Computed values

[r2SCAN + spin-orbit coupling] CuAlSeS in I2₁2₁2₁, electrons as charge carriers: peak thermoelectric power factor per relaxation time at 300 K = 3.2 ×10¹⁰ W/(m K² s), peak thermoelectric power factor per relaxation time at 600 K = 13 ×10¹⁰ W/(m K² s), peak thermoelectric power factor per relaxation time at 900 K = 27 ×10¹⁰ W/(m K² s)
[HSE06] ZnVO₃ in P1̄: theoretical smallest direct band-gap energy Eg,dir = 3.12 eV
[r2SCAN with HSE06 band edges] monoclinic strontium orthosilicate, N_O defect, 4e site (0.29, 0.0, 0.57): ε(0/-1) − Ev = 2.98 eV, Ec − ε(0/-1) = 3.35 eV
[r2SCAN+rVV10] LaAgSnSe₃ in Cmcm: occupation n_4d per Ag atom = 9.7, band center ε_4d − E_VBM of occupied Ag states = -4.05 eV, occupation n_5d per La atom = 1.9, occupation n_4f per La atom = 0.2, band center ε_4f − E_VBM of occupied La states = -1.23 eV, occupation n_5s per Sn atom = 1.9
[r2SCAN] Cu3Au-type MnPt₃, at a temperature of 600 K: median mean free path of heat carriers = 9.3 nm, median group velocity of heat-carrying phonons = 1.9 km/s, median lifetime of heat-carrying phonons = 4.4 ps
[r2SCAN+rVV10 and r2SCAN] CaCl2·6H2O in P321: max. longitudinal piezo coefficient e = 0.02 C/m², longitudinal d_max = 1.2 pC/N, maximum shear piezoelectric response d_shear = 2.9 pC/N, absolute value of the hydrostatic piezoelectric charge coefficient = 0.0 pC/N, maximum longitudinal piezoelectric voltage coefficient = 23.7 mV m/N, highest thickness coupling coefficient k_t² = 0.0 %
[r2SCAN+rVV10] Ba₃LaInS₆ in R3̄c: mean vibrational wavenumber of the Ba sublattice = 87 cm-1, mean vibrational wavenumber of the La sublattice = 115 cm-1, mean vibrational wavenumber of the In sublattice = 122 cm-1, mean vibrational wavenumber of the S sublattice = 203 cm-1
[r2SCAN] EuAuCd in Pnma: average QTAIM atomic volume of Eu = 21.1 Å^3, average QTAIM atomic volume of Au = 29.9 Å^3, average QTAIM atomic volume of Cd = 23.4 Å^3
[r2SCAN] BaAu₂O₂ in I4₁/amd: direction-averaged hole mass mh (harmonic mean) = 0.471 m0
[HSE06] (NH₄)₂CrF₆ in P3̄m1: theoretical smallest direct band-gap energy Eg,dir = 3.20 eV
[r2SCAN + spin-orbit coupling] KAsO2 in Pbcm, electrons: Seebeck coefficient S at T = 300 K and doping concentration 1e+18 cm⁻³ = -699 μV/K, Seebeck coefficient S at T = 300 K and doping concentration 1e+19 cm⁻³ = -502 μV/K, Seebeck coefficient S at T = 300 K and doping concentration 1e+20 cm⁻³ = -308 μV/K, Seebeck coefficient S at T = 300 K and doping concentration 1e+21 cm⁻³ = -137 μV/K
[PBEsol] WRu₂Cu in Cmcm: theoretical band-gap energy = 0.00 eV
[r2SCAN+rVV10] WC-type MoP(101̄0) grown on cubic C(100) (remark: this method failed a lab check: work of separation): ideal work of separation (W_sep) = 2.48 J/m²
[r2SCAN] Er₂NiAs₂ in P6₃/mmc: volume-normalized absorption cross section of a small nanosphere in water (400–700 nm) = 13 μm²/μm³, volume-normalized absorption cross section of a small nanosphere in water (700–1350 nm) = 5.2 μm²/μm³
[r2SCAN+rVV10] glassy Al₂₂.₄Na₁₀.₄P₄.₆Si₄.₁O₅₈.₅ (remark: a learned potential made the glass; this method failed its lab check; its conductivities tend to be low): AF thermal conductivity at 300 K = 0.959 W/(m·K), thermal diffusivity at 300 K = 0.444 mm²/s
[HSE06] KTl₂UI₆ in R3: maximum absolute local magnetic moment on U (atomic-sphere integration) = 2.86 μ_B
[r2SCAN+rVV10] orthorhombic iron disilicide: ΔHf = -0.31 eV atom⁻¹; vs experimental value: formation enthalpy -19.4 kcal/mol (β-lebeauite, 298 K)
[HSE06 + spin-orbit coupling] AgAsSe3F6 in C2/m, electrons: Seebeck coefficient S at T = 600 K and doping concentration 1e+18 cm⁻³ = -669 μV/K, Seebeck coefficient S at T = 600 K and doping concentration 1e+19 cm⁻³ = -471 μV/K, Seebeck coefficient S at T = 600 K and doping concentration 1e+20 cm⁻³ = -276 μV/K, Seebeck coefficient S at T = 600 K and doping concentration 1e+21 cm⁻³ = -104 μV/K
[r2SCAN] CsBa2Al2F11 in I4/mmm: dNN(Al–F) = 1.80 Å, dNN(Ba–F) = 2.76 Å, dNN(Cs–F) = 3.08 Å
[r2SCAN+rVV10] CsGeIBr₂ in P4/mmm: band center ε_5p − E_VBM of occupied I states = -2.93 eV, occupation n_4p per Br atom = 5.4, band center ε_4p − E_VBM of occupied Br states = -3.31 eV
[r2SCAN+rVV10] Ac2SiI2 in R-3m, at 300 K: lattice contribution to the thermal conductivity parallel to a = 3.8 W/(m·K), κ_lat (b axis) = 3.8 W/(m·K), lattice thermal conductivity κl in the c direction = 0.69 W/(m·K)
[r2SCAN] Sr2ZrPdO6 in Fm-3m: static εr = 29.4
[r2SCAN and r2SCAN+rVV10] C₂H₆SeSCl₂ in P2₁: electronic part of the relative permittivity (εel) = 3.50, lattice contribution to the permittivity ε_latt = 3.55, refractive index n = 1.87, double refraction = 0.284, reflectance in the transparent region below the gap = 0.092, αel = 18.0 Å³ per formula unit
[r2SCAN with hybrid band edges] amorphous AlYO3 on 4H-SiC (remark: a learned potential made the glass): VBO (hole barrier) = 2.58 eV
[SCAN] RuO2 in P42/mnm, +0.5% biaxial strain in the (110) plane: density of electronic states g(E) within roughly 0.2 eV on either side of the Fermi level = 0.487 states/eV per atom
[Meep, on r2SCAN with the gap of HSE06] Na₂AgPS₄ in I4̄: wire-grid extinction ratio (ER) at λ = 193 nm = 36.4 dB, pass-axis transmittance of the wire grid at 193 nm = 26 %
[BEEF-vdW] SrIrSn in P4/nmm: ΔHf = -0.47 eV atom⁻¹
[r2SCAN] Y8SiAs4S3 in R-3m: ħω_p (intraband, unscreened) = 3.70 eV, lowest plasmon energy ħω_pl = 16.55 eV, solar-weighted absorptance of an optically thick sample = 64 %, visible light transmittance of a 10 nm film = 54 %, width of the energy range where the principal components of Re ε differ in sign = 0.00 eV, average interband dielectric loss factor ε″ over the 800–2500 nm band = 3.9
[r2SCAN+rVV10] CsLiCdO₂ in C2/m: ΔHf = -1.52 eV atom⁻¹
[HISS] CH₇N₇O₄ in Pc: theoretical min. direct gap = 4.478 eV
[r2SCAN] Li₉NS₃ in Pm3̄m, at a temperature of 300 K: κph = 3.6 W/(m·K), isotopically pure lattice thermal conductivity = 3.6 W/(m·K), lattice contribution to the thermal conductivity with 100 nm grains = 3.1 W/(m·K), phonon thermal diffusivity = 1.4 mm²/s, CV/V = 2.61 MJ/(m³ K), heat-capacity-weighted relative anharmonic linewidth (% of phonon frequency) = 5.7
[r2SCAN+rVV10] glassy Zr₁₇Si₁₆.₃O₆₆.₇ (remark: a learned potential made the glass; this method failed its lab check; its conductivities tend to be low): thermal conductivity (Allen-Feldman, 600 K) = 0.954 W/(m·K)